Calculated properties

[r2SCAN] SrCuVO4(OH) (P212121): hole mass (along c) = 3.4 m_e, hole mass (along b) = 5.5 m_e
[r2SCAN] Y₂MgIr₂ (C2/c): plasma frequency = 2.19 eV, rms Fermi velocity = 3.32 ×10⁵ m/s, resistivity times mean free path = 37.6 ×10⁻¹⁶ Ω m², lowest plasma frequency = 2.06 eV, highest plasma frequency = 2.26 eV, resistivity times mean free path along best axis = 33.8 ×10⁻¹⁶ Ω m²
[PET-OMat-S (machine-learned potential)] K₂CaCdSb₂ (P-4m2): volume = 35.5 Å³/atom
[r2SCAN] ScPtIn (P-62m): resistivity at 300 K (a) = 72 μΩ cm, resistivity at 300 K (c) = 32 μΩ cm
[r2SCAN+rVV10] BaGdCuTe₃ (Cmcm), at a temperature of 300 K: median free path (heat carriers) = 18 nm, median speed (heat carriers) = 1.5 km/s, median lifetime (heat carriers) = 11 ps
[r2SCAN+SOC] Ir2Se3 (R-3c), electrons (remark: The undoped crystal's own electrons and holes change the coefficient by 10 μV/K or more up to 10¹⁸ per cm³ at 600 K and up to 10²⁰ at 900 K, and the second set's often at heavier doping and lower temperature too. Those values, of which some even have their sign reversed, hang on the gap, and on giving electrons and holes the same relaxation time. r2SCAN usually makes a gap too narrow. HSE06 gives these bands a gap of 1.07 eV): Seebeck coefficient at 900 K (doping 1e+18 per cm³) = 15 μV/K, Seebeck coefficient at 900 K (doping 1e+19 per cm³) = -183 μV/K, Seebeck coefficient at 900 K (doping 1e+20 per cm³) = -376 μV/K, Seebeck coefficient at 900 K (doping 1e+21 per cm³) = -205 μV/K
[r2SCAN] Pt₂FeIn (P4/mmm): density = 14.67 g/cm³, energy above competing phases = 123 meV/atom, cohesive energy = 4.97 eV/atom, states at Fermi level = 0.60 per eV per atom
[HSE06] CsTlAs (C2/m): theoretical band gap = 0.39 eV
[r2SCAN] Ir3Ga2S2 (R-3m), 193Ir Mössbauer spectrum: isomer shift against Ir metal (Ir) = -0.92 mm/s
[r2SCAN] Li3Gd(BO3)2 (P21/c), at 300 K: lattice thermal conductivity (a) = 3.6 W/(m K), lattice thermal conductivity (b) = 3.2 W/(m K), lattice thermal conductivity (c) = 2.9 W/(m K)
[PBE0] ordered Sr₀.₇₅Ca₀.₂₅HfO₃ (Pm): static dielectric constant = 28.8
[r2SCAN+U] Mg₂MnSnO₆ (R3): hole mass (in the ab plane) = 11 m_e, hole mass (along c) = 5.7 m_e
[r2SCAN+U] layered lithium chromium oxide (R-3m): density = 4.33 g/cm³, energy above competing phases = -139 meV/atom
[r2SCAN] NbMo₆(0001) slab (R-3m): surface energy = 3.23 J/m2
[r2SCAN] BiScRuO₆ (P-31c): states at Fermi level with spin-orbit coupling = 0.12 per eV per atom
[r2SCAN] Mg₁₀Si₃O₁₄F₄ (Pnnm): electron Frohlich coupling = 2.10, electron polaron binding = 182 meV, electron polaron mass = 0.64 m_e, hole Frohlich coupling = 17.9, mean longitudinal polar phonon = 85 meV
[r2SCAN] Hf2RuIn (P4/mmm): mean Bader basin volume (Hf) = 15.5 Å³, mean Bader basin volume (Ru) = 21.3 Å³, mean Bader basin volume (In) = 25.6 Å³
[r2SCAN] LaMg₂Sn₂ (I4/mmm): states at Fermi level with spin-orbit coupling = 0.47 per eV per atom
[r2SCAN] CaMgF₄ (P2₁/c) (remark: without LO-TO splitting): highest zone-center phonon frequency = 502 cm-1
[r2SCAN] shimazakiite-4O (calcium pyroborate) (remark: signs depend on the cell's orientation): Pockels coefficient (r52) = -0.05 pm/V, Pockels coefficient (r63) = -0.02 pm/V, Pockels coefficient (r41) = -0.01 pm/V
[r2SCAN+rVV10] C22H10O4 (P-1): energy above hull = 242 meV/atom, cohesive energy = 5.81 eV/atom, density = 1.57 g/cm³
[HSE06] cesium hexafluoromanganate(IV) (Fm-3m): theoretical least direct gap = 5.76 eV
[r2SCAN] La₄NiCu₃ (Pm): width of hyperbolic range = 0.00 eV, mean interband ε2 from 800 to 2500 nm = 45
[r2SCAN+rVV10] RuBrCl6 (C2/c): mean Bader basin volume (Ru) = 12.0 Å³, mean Bader basin volume (Br) = 28.2 Å³, mean Bader basin volume (Cl) = 28.3 Å³